[r2SCAN] AgPd2Rh3Se8 in R3m: energy above the ground-state hull = 25 meV/atom, cohesive energy Ec = 3.82 eV atom⁻¹, D(EF) = 0.61 per eV per atom, bare Sommerfeld coefficient = 20.2 mJ/(mol K²), density = 7.19 g cm⁻³
[PBEsol+DMFT] AlRu9 in P-6m2: coefficient of the T-linear term in the electronic heat capacity = 20.93 mJ/(mol K²)
[r²SCAN, harmonic, at constant volume] ordered In0.75Ga0.25N in Cm: CV(298 K) from r2SCAN harmonic phonons = 38.0 J/(mol K)
[r²SCAN+rVV10] amorphous GeTeSe (atomic ratio Ge:Te:Se = 28:62:10) (remark: a learned potential made the glass): vibrational entropy S_vib at 300 K = 5.63 k_B per atom, zero-point energy = 21.0 meV/atom
[r2SCAN] RhLa2Ca in R-3m: energy above the ground-state hull = 39 meV/atom, cohesive energy Ec = 4.27 eV atom⁻¹, D(EF) = 0.95 per eV per atom, bare Sommerfeld coefficient = 8.92 mJ/(mol K²), density = 4.74 g cm⁻³
[r²SCAN+U] MnCr2SnO6 in R3: vibrational entropy at 50 K = 6 J/(mol K), vibrational entropy at 100 K = 30 J/(mol K), vibrational entropy at 200 K = 99 J/(mol K), vibrational entropy at 298 K = 164 J/(mol K), vibrational entropy at 600 K = 312 J/(mol K), vibrational entropy at 1000 K = 434 J/(mol K)
[r²SCAN+rVV10] InAlS3 in Cmc21: heat capacity at constant volume (50 K) = 25.5 J/(mol K), heat capacity at constant volume (100 K) = 59.0 J/(mol K), heat capacity at constant volume (200 K) = 97.0 J/(mol K), heat capacity at constant volume (298 K) = 110.5 J/(mol K), heat capacity at constant volume (600 K) = 121.0 J/(mol K), heat capacity at constant volume (1000 K) = 123.5 J/(mol K)
[r²SCAN+rVV10] amorphous Hf14Al7.5La7.2Ti7.2O64.2 (remark: a learned potential made the glass): vibrational entropy S_vib at 300 K = 2.32 k_B per atom, zero-point energy = 70.6 meV/atom
[PBEsol+DMFT] LaFeSi3 in I4mm: coefficient of the T-linear term in the electronic heat capacity = 5.950 mJ/(mol K²)
[PBEsol] CaSnTi2O6 in Amm2: lowest ω_opt(Γ) (< 0 if imaginary) = 98.45 cm⁻¹, direction-averaged optical dielectric constant = 5.737, mean coefficient of linear thermal expansion at T = 300 K = 7.131 ppm/°C, heat-capacity-weighted average of the mode Grüneisen parameters at 300 K = 0.612, CP(T = 300 K) = 196.9 J/(mol K), S(298.15 K) = 204.6 J/(mol K)
[r2SCAN] ZnCuPt in P3m1: energy above the ground-state hull = 86 meV/atom, cohesive energy Ec = 4.03 eV atom⁻¹, D(EF) = 0.24 per eV per atom, bare Sommerfeld coefficient = 1.71 mJ/(mol K²), density = 13.38 g cm⁻³, formation enthalpy with spin-orbit coupling = -0.329 eV atom⁻¹
[r2SCAN] Sn2CuPd4Ca in R-3m: energy above the ground-state hull = 49 meV/atom, cohesive energy Ec = 4.15 eV atom⁻¹, D(EF) = 0.42 per eV per atom, bare Sommerfeld coefficient = 7.84 mJ/(mol K²), density = 8.86 g cm⁻³, formation enthalpy with spin-orbit coupling = -0.534 eV atom⁻¹
[r2SCAN] ZnAgF3 in R-3: heat capacity at constant volume (50 K) = 34.5 J/(mol K), heat capacity at constant volume (100 K) = 67.0 J/(mol K), heat capacity at constant volume (200 K) = 100.5 J/(mol K), heat capacity at constant volume (298 K) = 112.0 J/(mol K), heat capacity at constant volume (600 K) = 121.5 J/(mol K), heat capacity at constant volume (1000 K) = 123.5 J/(mol K)
[r²SCAN+rVV10] Rb4SiTe4 in P42/nmc: vibrational entropy at 50 K = 110.7 J/(mol K), vibrational entropy at 100 K = 225.9 J/(mol K), vibrational entropy at 200 K = 363.6 J/(mol K), vibrational entropy at 298 K = 449.1 J/(mol K), vibrational entropy at 600 K = 603.9 J/(mol K), vibrational entropy at 1000 K = 717.3 J/(mol K)
[PBEsol+DMFT] Sc3Ru2Al in P4/mmm: coefficient of the T-linear term in the electronic heat capacity = 7.974 mJ/(mol K²)
[r²SCAN+rVV10] amorphous Sn16.2In8.5Ge7.7Al2.8O64.8 (remark: a learned potential made the glass): vibrational entropy S_vib at 300 K = 2.33 k_B per atom, zero-point energy = 71.1 meV/atom
[r2SCAN] barium monogermanide (BaGe) in Cmcm: vibrational entropy at 50 K = 15.8 J/(mol K), vibrational entropy at 100 K = 40.0 J/(mol K), vibrational entropy at 200 K = 71.2 J/(mol K), vibrational entropy at 298 K = 90.6 J/(mol K), vibrational entropy at 600 K = 125.0 J/(mol K), vibrational entropy at 1000 K = 150.4 J/(mol K)
[r2SCAN] Y2Ge3 in P4/mbm: energy above the ground-state hull = 79 meV/atom, cohesive energy Ec = 4.72 eV atom⁻¹, D(EF) = 0.33 per eV per atom, bare Sommerfeld coefficient = 3.85 mJ/(mol K²), density = 6.01 g cm⁻³
[r2SCAN] Ti2YSr3O9 in P-3m1: energy above the ground-state hull = 104 meV/atom, cohesive energy Ec = 6.22 eV atom⁻¹, D(EF) = 0.30 per eV per atom, bare Sommerfeld coefficient = 10.5 mJ/(mol K²), density = 4.86 g cm⁻³
[r2SCAN] ZnAg4 in I4/mmm: energy above the ground-state hull = 8 meV/atom, cohesive energy Ec = 2.60 eV atom⁻¹, D(EF) = 0.26 per eV per atom, bare Sommerfeld coefficient = 3.05 mJ/(mol K²), density = 9.94 g cm⁻³
[r2SCAN] ruthenium aluminide (RuAl) in R-3m: mean coefficient of linear thermal expansion at T = 300 K = 7.610 ppm/°C, heat-capacity-weighted average of the mode Grüneisen parameters at 300 K = 1.802, CP(T = 300 K) = 45.78 J/(mol K), S(298.15 K) = 50.84 J/(mol K)
[r2SCAN] Zn2MgLaSi2 in P-3m1: energy above the ground-state hull = 67 meV/atom, cohesive energy Ec = 3.39 eV atom⁻¹, D(EF) = 0.30 per eV per atom, bare Sommerfeld coefficient = 4.26 mJ/(mol K²), density = 5.07 g cm⁻³
[r2SCAN] Al2Rh4MgY in P4/mmm: energy above the ground-state hull = 75 meV/atom, cohesive energy Ec = 5.25 eV atom⁻¹, D(EF) = 0.23 per eV per atom, bare Sommerfeld coefficient = 4.40 mJ/(mol K²), density = 7.93 g cm⁻³
[r2SCAN] Ag2Cu7 in I4/mmm: energy above the ground-state hull = 55 meV/atom, cohesive energy Ec = 3.61 eV atom⁻¹, D(EF) = 0.28 per eV per atom, bare Sommerfeld coefficient = 6.03 mJ/(mol K²), density = 9.54 g cm⁻³
[PBEsol+DMFT] CoPdNi in Imm2: coefficient of the T-linear term in the electronic heat capacity = 98.19 mJ/(mol K²)
[r2SCAN] AlZr4C2Sb in P-6m2: energy above the ground-state hull = 64 meV/atom, cohesive energy Ec = 6.33 eV atom⁻¹, D(EF) = 0.33 per eV per atom, bare Sommerfeld coefficient = 6.16 mJ/(mol K²), density = 6.31 g cm⁻³, formation enthalpy with spin-orbit coupling = -0.815 eV atom⁻¹
[r²SCAN+rVV10] amorphous SbTeSe (atomic ratio Sb:Te:Se = 10:75:15) (remark: a learned potential made the glass): vibrational entropy S_vib at 300 K = 6.11 k_B per atom, zero-point energy = 16.9 meV/atom
[r2SCAN] Nb3CrMn2 in P4/mmm: cohesive energy Ec = 4.81 eV atom⁻¹, D(EF) = 0.40 per eV per atom, bare Sommerfeld coefficient = 5.64 mJ/(mol K²), density = 8.44 g cm⁻³
[r2SCAN] Al7C3N3 in P63mc: energy above the ground-state hull = 110 meV/atom, cohesive energy Ec = 5.56 eV atom⁻¹, D(EF) = 0.10 per eV per atom, bare Sommerfeld coefficient = 3.0 mJ/(mol K²), density = 3.08 g cm⁻³; vs lab value: density = 3.046 g/cm³
[r2SCAN] Ru5Ta2SiB2 in P4/mbm: energy above the ground-state hull = 0.0 meV/atom, cohesive energy Ec = 7.13 eV atom⁻¹, D(EF) = 0.29 per eV per atom, bare Sommerfeld coefficient = 6.9 mJ/(mol K²), density = 12.21 g cm⁻³, formation enthalpy with spin-orbit coupling = -0.681 eV atom⁻¹
[PBEsol+DMFT] Ti3GeO in Cmcm, on the lattice of Zr3GeO: coefficient of the T-linear term in the electronic heat capacity = 11.845 mJ/(mol K²)
[r2SCAN] Be3Os2Fe in P63/mmc: energy above the ground-state hull = 119 meV/atom, cohesive energy Ec = 5.53 eV atom⁻¹, D(EF) = 0.67 per eV per atom, bare Sommerfeld coefficient = 9.42 mJ/(mol K²), density = 12.65 g cm⁻³, formation enthalpy with spin-orbit coupling = -0.153 eV atom⁻¹